Simulation summary

Calculations on MnPO4·H2O in C2/c, monoclinic with r2SCAN+U yield a conventional cell volume of 356.4 Å³ and a number of atoms in the cell of 36. Calculations on AgGaTe2 in R3m with GGA-PBEsol yield a conventional cell volume (hexagonal axes) of 364.9 Å³ and a number of formula units Z of 3.